1. AlTaO4 (aluminum tantalate) (I41md, tetragonal), Ta on the Al site, in the growth environment that most promotes this defect: r²SCAN with HSE06 band edges defect formation energy of the +2 charge state for EF at the valence band edge -6.36 eV, defect formation energy of the +1 charge state for EF at the valence band edge -3.01 eV, defect formation energy of the -1 charge state for EF at the valence band edge 4.42 eV, defect formation energy of the -2 charge state for EF at the valence band edge 8.46 eV
2. KMgPO4·6H2O (Pmn21): r²SCAN+rVV10 (remark: has imaginary modes) largest imaginary phonon frequency -36 cm-1, largest phonon frequency in the Brillouin zone 3528 cm-1, highest long-wavelength LO phonon frequency ωLO 3528 cm-1
3. IrZnSn4 (C2/m, monoclinic): r²SCAN real part of the dielectric constant at a wavelength of 633 nm 3.0, optical dielectric constant (imaginary part, 633 nm) 32
4. Mg2UTeO8 (Cmmm): r²SCAN ΔEf -2.46 eV atom⁻¹
5. NiO2F (C2221, orthorhombic): optPBE-vdW D(E) averaged from about 0.4 eV below to about 0.4 eV above EF 0.506 states/eV per atom
6. GdBiV2O8 (I-4m2): r²SCAN principal component of the electric field gradient at the gadolinium site 5.00 ×10²¹ V/m², η of the EFG at Gd 0.00, absolute value of the nuclear quadrupole coupling constant of gadolinium 154 MHz, highest Gd NQR frequency 76.8 MHz, principal component of the electric field gradient at the bismuth site 9.74 ×10²¹ V/m², η of the EFG at Bi 0.00
7. BiSCl (bismuth sulfochloride) (Pnma, orthorhombic): r²SCAN+rVV10 shortest Bi–S bond length 2.67 angstrom, shortest Bi–Cl bond length 2.90 angstrom
8. Ba7Sn(BO3)6 (R-3): r²SCAN K/G 2.23, longitudinal speed of sound 4.68 km/s, transverse wave speed cT 2.48 km/s, mean sound velocity vm 2.77 km/s, Debye characteristic temperature 336 K, amorphous limit of the lattice thermal conductivity 0.89 W m-1 K-1
9. NbSi7C3Ge5 (R3m, rhombohedral): GFN1-xTB (tight binding) theoretical bandgap energy 0.00 eV
10. I4/mmm NbPd3(112) contact to Pmc21 ScAlN2(010) [wurtzite (10-10)]: r²SCAN+rVV10 with HSE06 band edges (remark: this method failed a lab check: a barrier's change between two metals on one substrate) Schottky barrier to the conduction band 1.85 eV, Schottky barrier to the valence band 2.36 eV
11. PdP2 (palladium diphosphide) (C2/c, monoclinic), absolute temperature 300 K: r²SCAN lattice thermal conductivity along the a axis within a single 100 nm grain 12 W m-1 K-1, κL ∥ b (within one 100 nm grain) 18 W m-1 K-1, κL along c in a single 100 nm grain 19 W m-1 K-1
12. ZnSc2S4 thiospinel: B3LYP lattice parameter a 10.631 angstrom; vs experimental value: a = 10.483 Å (spinel)
13. IrPt (P4/nmm, tetragonal): r²SCAN V/N 14.8 Å³/atom
14. Sr2InTaO6 (P21/c, monoclinic), F atom occupying an O lattice site, 4e (0.19, 0.02, 0.26), under optimal growth conditions for forming this defect: r²SCAN with HSE06 band edges (remark: further charges may be stable) defect formation energy of the +1 charge state for EF at the valence band edge -2.58 eV, defect formation energy of the 0 charge state for EF at the valence band edge 2.31 eV, defect formation energy of the -1 charge state for EF at the valence band edge 7.38 eV
15. Cu2ZnSnTe2Se2 (Fmm2, orthorhombic), free carriers (electrons): HSE06+SOC peak relaxation-time-normalized power factor at 300 K with S at least 100 μV K⁻¹ in absolute value 2.2 ×10¹⁰ W/(m K² s), peak relaxation-time-normalized power factor at 900 K with S at least 100 μV K⁻¹ in absolute value 14 ×10¹⁰ W/(m K² s)
16. InAuNiSn (P3m1, trigonal), (11-20) biaxial strain, ε∥ = +1.5%, ε⊥ = 0: optB88-vdW D(E) averaged from about 0.2 eV below to about 0.2 eV above EF 0.584 states/eV per atom, average electron speed at the Fermi level 6.810 10⁵ m/s, ⟨σ∥⟩ (tension positive) 2.788 GPa